With r²SCAN+rVV10, we obtain for I-42d CdSiAs2(110) on I-42d ZnCN2(100) a W_sep of 0.63 J m⁻², a shortest film–substrate distance of 1.73 Å and an interface dipole of 0.06 eV.

With DFT-r2SCAN, we obtain for La2Ta2O5Se2 (space group I4/mmm, #139) a volume of 17.8 A^3/atom.

Calculations on B on Al's site in amorphous MgAl2O4 (mean over sites) with DFT-r2SCAN (remark: the same calculation in HSE06 failed its lab check; a learned potential made the glass) yield an E(0/+) - E_VBM of -0.02 eV and an E(-/0) - E_VBM of 4.55 eV.

With DFT-r2SCAN, we obtain for MgRh2Ir intermetallic (space group Cmmm, #65) a volume-normalized absorption cross section of a small nanosphere in water (400–700 nm) of 13 μm²/μm³ and a volume-normalized absorption cross section of a small nanosphere in water (700–1350 nm) of 2.4 μm²/μm³.

Calculations on Ni2IrCu (space group Cmmm) with r²SCAN + SOC yield an orbital moment μ_L of Ni for b-axis magnetisation of 0.044 μ_B, an orbital moment μ_L of Cu for b-axis magnetisation of 0.000 μ_B, a Ni orbital moment for magnetization along the a axis of 0.032 μ_B and a Cu orbital moment for magnetization along the a axis of 0.003 μ_B.

Calculations on CuRuO4 (copper ruthenium oxide) (space group P2_1/c, #14) with DFT-r2SCAN yield a Ru–O nearest-neighbor distance of 1.88 Å and a Cu–O nearest-neighbor distance of 1.94 Å.

With DFT-HSE06, we obtain for CsBiSnI6 (space group P312) a computed bandgap of 2.76 eV.

With r²SCANh, we obtain for CsSnBi intermetallic (space group C222_1, #20) a formation energy per atom of -0.39 eV/atom.

With DFT-HSE06, we obtain for 2H-BaNiO3 ((10-10)-plane biaxial strain: -1.5%) a computed direct band gap of 3.161 eV.

Calculations on Y2SnN (yttrium tin nitride) (space group P6_3/mmc, #194) with DFT-PBEsol (remark: without LO-TO splitting) yield an ω_max(Γ) of 410 cm⁻¹.

With r²SCAN+rVV10, we obtain for hexagonal InGaO3(0001) covered by rhombohedral MgPSe3(0001) a W_sep of 0.253 J m⁻², a shortest film–substrate distance of 3.04 Å and an interface dipole of -0.203 eV.

Calculations on K2CuP (potassium copper phosphide) (space group Cmcm, #63) with r²SCAN+rVV10 yield an average vibrational frequency of the potassium atoms of 112 cm⁻¹, an average vibrational frequency of the copper atoms of 129 cm⁻¹ and an average vibrational frequency of the phosphorus atoms of 231 cm⁻¹.

With r²SCAN+rVV10, we obtain for tetragonal SnO2(110) covered by rhombohedral PdCoO2(01-12), coincidence cell 2 (remark: this method failed a lab check: work of separation) a W_sep of 1.36 J m⁻².

With DFT (LDA), we obtain for SnSTe (space group P63mc) a density of states within about 0.2 eV of the Fermi energy of 0.326 states/eV per atom.

With r²SCAN+rVV10, we obtain for La6As5F (space group C2/m, #12) a Bader volume averaged over La sites of 23.8 Å³, a Bader volume averaged over As sites of 34.7 Å³ and a Bader volume averaged over F sites of 18.2 Å³.

Calculations on SrLaAuSe2S (space group Cmcm, #63) with r²SCAN+rVV10 yield a frequency of the highest phonon mode of 253 cm⁻¹, a highest zone-center longitudinal optical phonon frequency of 249 cm⁻¹, a DOS-weighted average phonon frequency ω_av of 123 cm⁻¹, an equivalent Debye temperature for the first phonon frequency moment of 235 K, a width of the widest forbidden frequency range between phonon bands of 0 cm⁻¹ and a zero-point vibrational energy of 22.8 meV per atom.

Calculations on Rb2Co2NpS4 (rubidium cobalt neptunium sulfide) (space group C2/m, #12) with DFT-r2SCAN yield a μ_0M_s of 0.054 T and a P(E_F) of -100 %.

Calculations on Rb5GaAs2 (rubidium gallium arsenide) (space group R-3m, #166) with r²SCAN+rVV10 yield an abs(C_Q) for As of 94.4 MHz and a maximum arsenic nuclear quadrupole resonance (NQR) frequency of 47.2 MHz.

Calculations on Hf2Ni6Al intermetallic (space group P-3m1, #164) with DFT-r2SCAN yield a density of states at the Fermi energy including spin-orbit interaction of 0.43 per eV per atom and a cohesive energy including spin-orbit coupling of 5.24 eV/atom.

Calculations on LaRhSb (lanthanum rhodium antimonide) (space group I4_1md, #109) with r²SCAN+rVV10 yield a volume-normalized absorption cross section of a small nanosphere in water (400–700 nm) of 19 μm²/μm³ and a volume-normalized absorption cross section of a small nanosphere in water (700–1350 nm) of 5.1 μm²/μm³.

With DFT-r2SCAN, we obtain for Ti5MnRh4 (space group P4/mmm) a principal EFG component V_zz at the Mn site of 3.42 ×10²¹ V/m², a manganese electric field gradient (EFG) asymmetry parameter of 0.00, an abs(C_Q) for Mn of 27.3 MHz and a maximum manganese nuclear quadrupole resonance (NQR) frequency of 8.19 MHz.

Calculations on BaPdCuGe2 (barium palladium copper germanide) (space group I-4m2, #119) with DFT-r2SCAN yield a principal EFG component V_zz at the Ba site of -3.36 ×10²¹ V/m², a barium electric field gradient (EFG) asymmetry parameter of 0.00, an abs(C_Q) for Ba of 19.2 MHz, a maximum barium nuclear quadrupole resonance (NQR) frequency of 9.58 MHz, a principal EFG component V_zz at the Pd site of 3.08 ×10²¹ V/m² and a palladium electric field gradient (EFG) asymmetry parameter of 0.00.

Calculations on CaHCl3 (space group P2_1/c, #14) with r²SCAN+rVV10 yield a ΔE_hull of 37 meV per atom, an atomization energy per atom of 3.60 eV/atom and a crystal density of 2.33 g/cc.

With DFT-r2SCAN, we obtain for Hf2Ag3 (space group P4/nmm) an elastic shear modulus of 51.9 GPa, an E-modulus of 137 GPa, a Poisson ratio of 0.32, a crystal density of 12 g/cc, a bulk modulus B of 130 GPa and an A^U of 2.3.